Calculated properties

compound & space group & method & mean Bader atomic volume of thorium [Å^3] & mean Bader atomic volume of thallium [Å^3] \\
\hline
Th3Tl5 & Cmcm & r²SCAN & 26.8 & 29.5 \\